DFT results

Compound & Symmetry & Theory & Electrons per atom (filled shells, Ta 5d) & Band centre from the Fermi level (filled shells, Ta 5d) [eV] & Electrons per atom (filled shells, W 5d) & Band centre from the Fermi level (filled shells, W 5d) [eV] & Electrons per atom (filled shells, Mo 4d) & Band centre from the Fermi level (filled shells, Mo 4d) [eV] \\
\hline
TaW8Mo3 & C2/m & DFT (r2SCAN) & 4.0 & -2.77 & 4.9 & -3.03 & 5.2 & -3.05 \\